Computed values

| Crystal | Symmetry | Functional | Unit cell volume (Z = 1) [Å³] |
|---|---|---|---|
| PtNiS4 | P-1 | HSE06+D3(BJ) | 94.89 |